We ran r2SCAN meta-GGA on Zr2Ni14Si3 (space group R-3m) and found that its absorption cross section per particle volume (C_abs/V) for a small sphere immersed in water, 400 to 700 nm is 16 μm²/μm³ and its absorption cross section per particle volume (C_abs/V) for a small sphere immersed in water, 700 to 1350 nm is 3.6 μm²/μm³.
When ZrAgGa2 (space group P4/mmm) (+3% biaxial strain parallel to (001)) is calculated with MS2, the electronic DOS in a window of about ±0.2 eV centered on the Fermi energy is 0.364 states/eV per atom and the average vF is 6.507 10⁵ m/s.
When AgIn4Bi (space group C2/m) is calculated with r2SCAN meta-GGA, the Ag 4d PDOS at EF (states/eV/Ag atom) is 0.046, the In 5s PDOS at EF (states/eV/In atom) is 0.12, the In 5p PDOS at EF (states/eV/In atom) is 0.26, the Bi 6s PDOS at EF (states/eV/Bi atom) is 0.041 and the Bi 6p PDOS at EF (states/eV/Bi atom) is 0.51.
When As in an interstitial position (As_i) in diamond (carbon) (in the growth regime where the defect forms most readily) is calculated with r²SCAN with HSE06 band edges, the formation energy at the VBM for charge state +2 is 18.20 eV.
When Mo4GaGe (space group P4/mmm) is calculated with SCAN+rVV10 (remark: doubtful: it includes the strain energy of another functional's geometry), the enthalpy of formation is -0.08 eV atom⁻¹.
When MnRh5Cu2 (space group I4/mmm) is calculated with HSE06 hybrid DFT (remark: doubtful: it includes the strain energy of another functional's geometry), the enthalpy of formation is -0.05 eV atom⁻¹.
We ran r2SCAN meta-GGA on AgBiO2 (space group C2/m) and found that its E_above_hull is 51 meV atom⁻¹, its E_coh per atom is 3.52 eV atom⁻¹, its theoretical density is 7.84 g/cm^3 and its formation energy E_f calculated with spin–orbit coupling (SOC) is -0.705 eV atom⁻¹.
We ran r2SCAN meta-GGA on GdPaRu2 (space group P4/mmm) and found that its density of electronic states at εF is 0.73 per eV per atom.
We ran r2SCAN meta-GGA on the (110) surface of Sr4Ir6O19 (space group I23) (ending in O (out of SrO2) over Ir) and found that its E_vac − EF is 5.17 eV.
When V2Ni (space group P-3m1) is calculated with RPA@r²SCAN, the enthalpy of formation is 0.00 eV atom⁻¹.
We ran r2SCAN meta-GGA on Ba5Ge3F (space group I4/mcm) and found that its ⟨ε2^inter⟩ (800–2500 nm) is 5.2.
We ran r2SCAN meta-GGA on Zr2VPt9 (space group P4/mmm) and found that its density of states at the Fermi energy including spin-orbit interaction is 0.37 per eV per atom and its atomization energy per atom with SOC is 6.05 eV atom⁻¹.
We ran r2SCAN meta-GGA on LaIr2GeSi (space group I4mm) and found that its density of states at the Fermi energy including spin-orbit interaction is 0.31 per eV per atom.
We ran r2SCAN meta-GGA on BaCe2CoS5 (space group I4/mcm) and found that its electron mass m* in the basal (ab) plane is 4.3 m₀ and its effective electron mass in the c direction is 2.2 m₀.
When AgFeO2 (space group C2/c) is calculated with r²SCAN+U, the max. atomic-sphere spin moment ms is 3.98 Bohr magnetons and the total energy of the lowest non-AM ordering minus that of the lowest AM ordering is -3.5 meV per magnetic atom.
We ran r2SCAN meta-GGA on barium sulfite (BaSO3) (space group Pm) (remark: signs depend on the cell's orientation) and found that its electrooptic constant r11 is 1.76 pm/V, its electrooptic constant r62 is -1.48 pm/V, its electrooptic constant r31 is 1.14 pm/V, its electrooptic constant r53 is 1.04 pm/V, its electrooptic constant r21 is -0.99 pm/V and its electrooptic constant r13 is -0.41 pm/V.